HSE06+D3 run on Se6 U1 W2 (Cm, no. 8) (remark: the magnetic order is undecided) finished: maximum local moment m_max = 1.10 Bohr magnetons, μ_0M = 0.00 T
DFT-r2SCAN run on Cr2Co21B6 (Fm-3m) (remark: metallic, and in good metals electrons carry most of the heat) finished: B/G = 2.24, longitudinal wave velocity = 6.38 km s⁻¹, transverse speed of sound = 3.38 km s⁻¹, Debye sound velocity v_D = 3.77 km s⁻¹, characteristic Debye temperature Θ = 527 K, κ_min = 1.6 W m-1 K-1
HSE06 on a learned potential's paths run on Mg1 Nb2 O6 (Pbcn, no. 60), Mg diffusion via vacancies, ion charge: 2, path: the easiest finished: migration barrier = 1.54 eV
DFT-HSE06 run on LiYPtPb (F-43m) finished: computed min. direct gap = 0.787 eV
DFT-HSE06 run on Ba1 Cr1 F8 In2 (P-1, no. 2) finished: computed bandgap energy = 3.67 eV
DFT-r2SCAN run on As2 Bi1 La4 Sb1 (P2/m, no. 10), uniaxial strain ∥ [100]: +2.4%, transverse dimensions constant finished: electronic density of states near the Fermi level (within about 0.2 eV) = 0.068 states/eV per atom, strain energy = 5.812 meV/atom, uniaxial stress (tension positive) = 2.373 GPa
r2SCAN+U+rVV10 run on FeOCl (Pmmn) finished: hole DOS effective mass = 2.5 m0, effective density of states at the valence band edge at room temperature = 9.9e+19 cm⁻³, separation of the two highest valence bands in the VBM spin channel = 0.06 eV
WC run on Mn2N (Pnnm) (remark: doubtful: it includes the strain energy of another functional's geometry) finished: enthalpy of formation = -0.55 eV atom⁻¹
DFT-HSE06 run on B1 BaO finished: computed bandgap energy = 3.34 eV; vs observed: band gap 4.2 eV (single crystal)
r2SCAN+rVV10 run on Ce1 K2 Pd3 S6 (Fmmm, no. 69) finished: electron effective mass along [100] = 7.1 m0, m_e*[001] = 7.1 m0
DFT-PBEsol run on Cu1 Ge1 Ni2 O6 (R3, no. 146), neutral Va_{Ni} center (site 1 of 2), 40-atom supercell finished: electronic density of states near the Fermi level (within about 0.4 eV) = 0.497 states/eV per atom, maximum atom-resolved spin moment = 1.329 Bohr magnetons
DFT-HSE06 run on Al1 Na1 O8 Ti3 (Cm, no. 8) finished: computed smallest valence-to-conduction band separation at the same k-point = 4.44 eV, computed electronic band gap E_g with SOC included = 4.27 eV
r2SCAN+rVV10 run on Bi1 In1 S2 (C2/c, no. 15) finished: DOS at the Fermi level = 0.14 per eV per atom
DFT-r2SCAN run on Ag2 Ga1 Mg8 (Immm, no. 71) finished: ρ × λ (worst axis) = 17.1 ×10⁻¹⁶ Ω m²
r2SCAN+D3(BJ)-ATM run on V1 Zn7 (Fm-3m, no. 225) (remark: doubtful: a missing or small moment may come from starting with too little spin, or none) finished: electronic density of states near the Fermi level (within about 0.4 eV) = 0.357 states/eV per atom
DFT-r2SCAN run on Na1 Np1 O6 Ti1 (P-31c, no. 163) finished: electron density-of-states effective mass = 18 m0, conduction-band effective DOS at room temperature = 1.9e+21 cm⁻³, energy separation to the next conduction band = 0.00 eV, valence-band hole effective mass = 3.1 m0, hole DOS effective mass = 12 m0, effective density of states at the valence band edge at room temperature = 1.1e+21 cm⁻³
DFT-r2SCAN run on Hf5 N4 (C2/m, no. 12) finished: enthalpy of formation = -1.73 eV atom⁻¹
DFT-r2SCAN run on O6 W1 Y2 (P2/c, no. 13) finished: C44 = 85.3 GPa, C55 = 89.1 GPa, C66 = 61.8 GPa, C15 = -6.9 GPa, C25 = -11.0 GPa, C35 = -25.7 GPa
PET-OMAD-S (machine-learned potential) run on Al2 As1 B3 P4 (R3m, no. 160) (remark: without LO-TO splitting) finished: top zone-centre optical mode = 749 cm-1
DFT-r2SCAN run on N3 Y2 Zr2 (C2/m, no. 12) finished: per-atom electron population of the occupied Y(4d) states = 1.8, barycentre of the filled part of the Y 4d band referenced to the Fermi energy = -2.71 eV, per-atom electron population of the occupied Zr(4d) states = 2.5, barycentre of the filled part of the Zr 4d band referenced to the Fermi energy = -2.81 eV, per-atom electron population of the occupied N(2p) states = 4.1, barycentre of the filled part of the N 2p band referenced to the Fermi energy = -4.24 eV
DFT-r2SCAN run on P4 Pd4 Ti3 (Pm, no. 6) finished: C46 = -2.7 GPa
r2SCAN+rVV10 with HSE06 band edges run on orthorhombic YF3 (010)/β-Ba2TiO4 (10-1) heterostructure finished: valence band offset ΔE_v (positive if lower in Ba2TiO4) = -3.19 eV, conduction band offset ΔE_c (positive if lower in Ba2TiO4) = 1.35 eV
r2SCAN+D4 run on Cu2 Se3 Si1 (P31, no. 144) finished: magnetic moment = 0.00 μB/atom
DFT-r2SCAN run on Cs1 Nb1 O8 P2 (C2/m, no. 12) finished: slope of ω(P) for the highest-energy phonon = 6.2 cm-1/GPa, Grüneisen parameter of the highest-frequency mode = 0.12, minimum mode Grüneisen parameter γ_min (ω ≥ 50 cm-1) = -1.1, B = 25 GPa